Simulation summary

DFT (r2SCAN) run on monoclinic Cs₂(AsF₆)F₂ (C2/m) finished: formation energy per atom = -2.45 eV/atom
BEEF-vdW, on RPBE's structures run on Ti3Si2 (P4/mbm), (001) surface, slab: large finished: BEEF-vdW hydrogen adsorption energy E_ads = -1.04 eV, BEEF-vdW sulfur adsorption energy E_ads = -4.65 eV, E_ads(H) − E_ads(S) (BEEF-vdW) = 3.60 eV
DFT (r2SCAN) run on Zr2OS3 (C2/m) finished: bulk elastic modulus = 60 GPa
r2SCAN+rVV10 run on tetragonal Ba₂RhPtN (P4/mmm) finished: solar absorptivity of the opaque material = 51 %, VLT (10 nm film) = 36 %, bandwidth of hyperbolic dispersion = 0.72 eV, mean imaginary part of the interband dielectric function from 800 to 2500 nm = 20
PET-MAD-S 1.6 (machine-learned potential) run on monoclinic WSe₃ (tungsten triselenide) (P2₁/c) (remark: doubtful) finished: bulk elastic modulus = 65 GPa
hybrid DFT (HSE06) run on trigonal BaInPbH (P3m1) finished: calculated band-gap energy = 0.20 eV
DFT (r2SCAN) run on triclinic NiRh₃Ir (P1̄) finished: D(EF) = 1.24 per eV per atom
DFT (r2SCAN) run on Li2PdAl (F-43m) finished: bulk elastic modulus = 72 GPa